CrMnAl intermetallic (space group P3m1) | r2SCAN | cell volume V 42.39 Å³ | number of formula units Z 1
Ti3WRu4 intermetallic (space group R-3m) | r2SCAN | cell volume V (hexagonal axes) 348.4 Å³ | number of formula units Z 3 | volume per atom 14.52 Å³
SeSn2Te (space group Pmc2_1) | PBE+rVV10L | cell volume V 237.5 Å³ | number of formula units Z 2
Y2Pt2Sn intermetallic (space group Immm) | HSE06 | cell volume V 218.5 Å³ | number of atoms in the cell 10 | volume per atom 21.85 Å³